{"formula": "Cu2S", "sg": "Imm2", "lab value": "Cu2S (chalcocite, P21/c): band gap = 1.2 eV (direct)", "xc": "HSE06", "theoretical bandgap [eV]": 0.4}
{"formula": "LaFeNiAs2", "sg": "I-4m2", "xc": "r2SCAN", "average Bader charge of La [e]": 1.55, "average Bader charge of Fe [e]": 0.44, "average Bader charge of Ni [e]": -0.07, "average Bader charge of As [e]": -0.96}
{"formula": "TaNb3As2P2", "sg": "C2", "xc": "LDA", "mean density of states in a window of roughly ±0.2 eV centred on E_F [states/eV per atom]": 0.153}
{"formula": "K2ZrO3", "sg": "Pnma", "case": "holes", "xc": "HSE06 + SOC", "thermopower at 600 K for a doping level of 1e+18 cm⁻³ [uV/K]": 750, "thermopower at 600 K for a doping level of 1e+19 cm⁻³ [uV/K]": 552, "thermopower at 600 K for a doping level of 1e+20 cm⁻³ [uV/K]": 354, "thermopower at 600 K for a doping level of 1e+21 cm⁻³ [uV/K]": 165}
{"formula": "CdSiF6", "sg": "R-3", "xc": "SG4", "enthalpy of formation [eV atom⁻¹]": -2.7}
{"formula": "HfSi3C4", "sg": "P-4m2", "xc": "GFN1-xTB (tight binding)", "lowest q = 0 optical phonon frequency ν_opt (minus sign if imaginary) [cm-1]": 96.27}
{"formula": "Hg4S3Se", "sg": "P-4m2", "xc": "N12", "G_H [GPa]": 16.31, "polycrystalline Young's modulus (Hill) [GPa]": 44.38, "C11 [GPa]": 81.14, "C12 [GPa]": 30.75, "C13 [GPa]": 47.08, "C33 [GPa]": 64.55}
{"formula": "Cu3FeCmTi3O12", "sg": "R-3", "xc": "r2SCAN+U", "remark": "One compound that might be among its lowest competing phases, FeCm5Ti4O17 (structure by analogy, space group P2_1/c, with 108 atoms in its primitive cell), went uncalculated, so the energy above the hull may be too low", "E above hull [meV per atom]": 9}
{"formula": "1L MoS2 contacted by Pd(111)", "xc": "r2SCAN+rVV10", "work of adhesion W_adh for rigid separation [J/m²]": 1.39, "height of the monolayer above the substrate surface [angstrom]": 2.26, "work function Φ of the contact [eV]": 5.33, "vacuum-level shift ΔE_vac upon sheet adsorption [eV]": -0.227}
{"formula": "Cr2GaN", "sg": "P63/mmc", "case": "double counting: fixed, bands: pbesol, kelvin: 600", "xc": "PBEsol+DMFT at 600 K with a fixed double counting, paramagnetic", "E_g (DMFT, paramagnetic) [eV]": 0.0, "long-lived local magnetic moment (DMFT) [μ_B]": 2.05, "instantaneous local moment (DFT+DMFT) [μ_B]": 2.74}
{"formula": "cubic CuI(110)/SnSe(100) (Pnma) interface, coincidence cell 2", "xc": "r2SCAN+rVV10", "ideal work of separation [J/m²]": 0.226, "minimum atom–atom distance between film and substrate [angstrom]": 2.36, "interface dipole barrier [eV]": 0.479}
{"formula": "K2Ac2Zr3O10", "sg": "I4/mmm", "xc": "HSE06", "theoretical bandgap [eV]": 4.9}
{"formula": "CoSbTe", "sg": "Pmn21", "xc": "r2SCAN", "average Bader volume of Co [Å3]": 13.0, "average Bader volume of Sb [Å3]": 23.7, "average Bader volume of Te [Å3]": 26.1}
{"formula": "Nb5S2", "sg": "I4/mmm", "xc": "r2SCAN+rVV10", "cell volume per atom [Å3/atom]": 17}
{"formula": "NaYO2", "sg": "R-3m", "xc": "PBEsol", "theoretical bandgap [eV]": 4.4}
{"formula": "Ca5Si2N6", "sg": "C2/c", "case": "at 300 K", "xc": "r2SCAN", "a-axis κ_ph within one 100 nm crystallite [W/(m·K)]": 2.5, "intragranular κ_lat along the b axis (grain size 100 nm) [W/(m·K)]": 1.9, "lattice thermal conductivity κ_L of an individual 100 nm crystallite along the c axis [W/(m·K)]": 2.0}